First-principles data

MgCd₄Zn₂Te₇ in Imm2, neutral native Te interstitial (Teᵢ), simulation box of 28 atoms by r²SCAN+D3(BJ) => theoretical largest gap near EF 0.819 eV, theoretical E_gap (HOMO-LUMO) 0.819 eV
Mg₁₂AuIn₃ in P4/mmm by r²SCAN => electronic DOS in a window of about ±0.4 eV centered on the Fermi energy 0.400 states/eV per atom
InSnTaO₆ in P312 by r²SCAN => shear elastic modulus 115 GPa, Young's modulus E 294 GPa
V2FePt9 in P4/mmm by r²SCAN => Bader volume averaged over V sites 9.1 Å^3, Bader volume averaged over Fe sites 9.7 Å^3, Bader volume averaged over Pt sites 16.6 Å^3